r2SCAN run on gamma-Y2Si2O7 finished: average linear thermal expansion coefficient at room temperature = 1.6 ×10⁻⁶ K⁻¹, average linear CTE (300–1000 K) = 2.8 ×10⁻⁶ K⁻¹, α_L (full QHA, 300 K) = 1.6 ×10⁻⁶ K⁻¹, mean Gruneisen coefficient γ(300 K) = 0.31, thermal pressure slope α_V·K_T at room temperature = 0.67 MPa/K, ZPE-induced relative change in equilibrium volume = 0.56 % of volume; vs lab value: linear thermal expansion coefficient = 4 10⁻⁶/K (γ, approximate)